Calculated properties

[PET-OMAD-S (machine-learned potential)] Pt₂SiGe [Pmc2₁, No. 26]: cell volume = 124.1 Å³, number of formula units Z = 2, volume per atom = 15.51 Å³
[r²SCAN+D3(BJ)] C₃H₆N₈O₆ [P1̄, No. 2]: cell volume (46 atoms) = 449.6 Å³, volume per atom = 9.774 Å³